Calculated properties

Task: estimate the r2SCAN result for amorphous Co₀.₆₂P₀.₂₄Si₀.₁₄ (remark: a learned potential made the glass).
Answer: density 7.20 g/cm^3

Q: What does r2SCAN give for MnF3 [R-3c]?
A: The density is 3.44 g/cm^3, the energy relative to competing phases is -82 meV/atom and the cohesive energy Ec is 4.31 eV/atom.
In the lab, MnF3 (C2/c) shows a cohesive energy of 4.12 eV per atom (heats of formation). In the lab, MnF3 (triclinic, distorted rhombohedral, P-1) shows a density of 3.66 g/cm³ (powder, X-ray diffraction).